Ra2ZnSb2 (space group Ibam) by r2SCAN+rVV10 -> unit cell volume 759.0 Å³, number of formula units Z 4
Fe5Al3 (space group Cmmm) by EAM (force field) -> unit cell volume (Z = 2) 206.7 Å³, volume per atom 12.92 Å³
Sr2RhH7 (space group C2/c) by r2SCAN meta-GGA -> unit cell volume (80 atoms) 963.2 Å³, volume per atom 12.04 Å³
YZr11N16 (space group Pm) by r2SCAN meta-GGA -> unit cell volume (Z = 1) 354.2 Å³, volume per atom 12.65 Å³